r2SCAN+rVV10 with HSE06 band edges predicts that a P-on-N substitution (PN) in C₁₄H₁₀N₆S₄Zn [P2₁2₁2, orthorhombic] (4c (0.05, 0.88, 0.98)) has a (+1/0) charge transition level above the VBM of 1.29 eV and a (+1/0) charge transition level below the CBM of 1.34 eV.

r2SCAN predicts that Y₄N₃ [R3̄m, rhombohedral] has a density ρ of 5.42 g/cm³ and a total DOS at the Fermi energy of 0.40 per eV per atom.

r2SCAN+rVV10 gives a cubic NiAl(110)/Heusler Co₂MnSn(110) junction a work of separation W_sep of 4.11 J m-2, a shortest interatomic distance across the interface of 2.42 Å and a work function difference (NiAl minus Co₂MnSn) of 0.38 eV.

r2SCAN predicts that CeAg3F7 [Cm] has a dNN(Ce–F) of 2.21 Å and a dNN(Ag–F) of 2.31 Å.

r2SCAN gives Au₃InGaSn [P2₁/m, monoclinic] an average Au Bader charge of -0.72 e, an average In Bader charge of 0.75 e, an average Ga Bader charge of 0.69 e and an average Sn Bader charge of 0.73 e.

r2SCAN+rVV10 gives Tl₂Cu₂ThTe₄ [C2/m, monoclinic] an electron occupation of the 6s subshell per thallium atom of 1.9, a normalized first moment of the occupied Tl 6s projected density of states about the VBM of -5.34 eV, an electron occupation of the 6p subshell per thallium atom of 1.0, an electron occupation of the 3d subshell per copper atom of 9.8, a normalized first moment of the occupied Cu 3d projected density of states about the VBM of -2.29 eV and an electron occupation of the 6d subshell per thorium atom of 2.5.

r2SCAN predicts that ordered Sr₁.₅Ca₃.₅Ag₂ [C2/m, monoclinic] has a Bader volume averaged over Sr sites of 26.2 Å^3, a Bader volume averaged over Ca sites of 26.2 Å^3 and a Bader volume averaged over Ag sites of 58.3 Å^3.

r2SCAN+rVV10 predicts that a neutral vacant Sr site (VSr) in SrMo₂O₅(SeO₃)₂ [P1̄, triclinic] (Sr-rich growth conditions) has an E_form of 12.02 eV.

r2SCAN predicts that La₂Rh₃Ir₃B₄ [P2/m, monoclinic] has a modulus of rigidity of 102 GPa, a Young modulus of 267 GPa, a lateral contraction ratio ν of 0.30, a density ρ of 12.1 g/cm³, a bulk modulus under hydrostatic loading of 222 GPa and an A^U of 1.2.

r2SCAN gives V₂IrN [R3̄m, rhombohedral] an electron occupation of the 3d subshell per vanadium atom of 3.7, a mean energy of the filled vanadium 3d states measured from the Fermi level of -3.01 eV, an electron occupation of the 5d subshell per iridium atom of 7.9, a mean energy of the filled iridium 5d states measured from the Fermi level of -3.56 eV, an electron occupation of the 2p subshell per nitrogen atom of 4.1 and a mean energy of the filled nitrogen 2p states measured from the Fermi level of -6.96 eV.

HSE06 gives K₃CaV₂O₈ [C2/m, monoclinic] a max. abs. magnetic moment per O atom (within atomic spheres) of 0.41 μ_B.

HSE06 predicts that RuInGa₂ [P4̄2₁m, tetragonal] has a computed lowest direct bandgap of 1.17 eV.

HISS gives MgGa₅O₈ [F4̄3m, cubic] a computed VBM–CBM gap of 0.00 eV.

r2SCAN+rVV10 shifted to the HSE06 gap gives C10H14Cl3NO5 [P21] a static index of refraction (electronic only) of 1.66, an electronic contribution to the dielectric constant of 2.75, an optical constant n at 589 nm of 1.68, a zero-frequency electronic birefringence Δn(0) of 0.101, a birefringence at 589 nm of 0.114 and an Abbe no. of 43.

r2SCAN+U gives Ba₂NpMoO₆ [I4/m, tetragonal] a ΔEf of -3.09 eV per atom.

r2SCAN predicts that PtAlO₄ [I4₁md, tetragonal] has a local magnetic moment on Pt of 0.28 μ_B.